Computed values

compound & space group & method & result \\
\hline
face-centered cubic platinum & - & PBEsol & cell volume V (4 atoms) 60.04 Å³ \\
monoclinic ordered ZnS$_{0.25}$Se$_{0.5}$Te$_{0.25}$ & C2 & PBE & cell volume V (16 atoms) 385.3 Å³ \\
hexagonal Ag$_{7}$AuAl$_{8}$O$_{16}$ & P$\bar{6}$m2 & HSE06 & cell volume V 353.6 Å³; number of atoms in the cell 32; volume per atom 11.05 Å³ \\
trigonal Y$_{2}$Pt$_{3}$AuAl$_{2}$ & P3m1 & r2SCAN & cell volume V 152.0 Å³; number of formula units Z 1 \\
alpha-anhydrous magnesium chloride & R$\bar{3}$m & PBE+D3(BJ) & cell volume V (hexagonal axes, Z = 3) 198.4 Å³ \\
tetragonal CaRuSi$_{2}$ & P4/mmm & PET-OMAD-S (machine-learned potential) & cell volume V 63.86 Å³; number of formula units Z 1; volume per atom 15.96 Å³ \\
monoclinic Ca$_{4}$Zn$_{2}$Ni$_{3}$Ru & Cm & PBEsol & cell volume V (20 atoms) 374.7 Å³; volume per atom 18.74 Å³ \\
tetragonal HfGeTe & P4/nmm & r²SCAN+rVV10 & cell volume V 137.2 Å³; number of atoms in the cell 6 \\
rhombohedral Ba$_{2}$NCl & R$\bar{3}$m & LDA & cell volume V (hexagonal axes, 12 atoms) 312.4 Å³ \\
monoclinic Ti$_{3}$Pt$_{5}$Ag$_{4}$ & Cm & PBEsol & cell volume V 377.4 Å³; number of atoms in the cell 24 \\
orthorhombic CsTlCd$_{3}$Te$_{4}$ & Ima2 & r²SCAN+rVV10 & cell volume V 1296 Å³; number of formula units Z 4; volume per atom 35.99 Å³ \\
monoclinic YScN$_{2}$ & C2/m & PBEsol & cell volume V (Z = 4) 204.2 Å³ \\
tetragonal zinc monoxide (ZnO) & I4cm & CHGNet 0.3.0 (machine-learned potential) & cell volume V (16 atoms) 222.0 Å³ \\
orthorhombic MoMn$_{4}$OsZn$_{2}$C & Pmmm & revTPSS & cell volume V 109.2 Å³; number of formula units Z 1 \\
monoclinic ordered Sn$_{0.5}$Ge$_{0.5}$ & P2$_{1}$ & r2SCAN & cell volume V (12 atoms) 311.4 Å³ \\
ZrTaNiSi3 & #38 & r2SCAN & cell volume V 185.8 Å³; number of formula units Z 2 \\
monoclinic Ge$_{4}$SiS$_{6}$ & Cc & r²SCAN+rVV10 & cell volume V (Z = 4) 1038 Å³ \\
orthorhombic CoNiSi$_{4}$ & Pmmn & PBEsol & cell volume V 151.8 Å³; number of atoms in the cell 12 \\
orthorhombic ZrNb$_{2}$H$_{6}$ & Immm & r²SCAN+rVV10 & cell volume V 147.8 Å³; number of atoms in the cell 18 \\
NaMgF3 & P213 & r2SCAN & cell volume V 236.6 Å³; number of formula units Z 4 \\
SrAl4 & I4/mmm & MACE-MPA-0 (machine-learned potential) & cell volume V (10 atoms) 220.7 Å³; volume per atom 22.07 Å³ \\
Na2SiSeO6 & R3 & PET-OMat-S (machine-learned potential) & cell volume V (hexagonal axes) 330.6 Å³; number of formula units Z 3 \\
monoclinic Zr$_{2}$ON$_{2}$ & C2/m & HSE06 & cell volume V (Z = 6) 360.9 Å³ \\
orthorhombic Ni$_{4}$SiP & Pnma & r2SCAN & cell volume V (Z = 4) 263.8 Å³ \\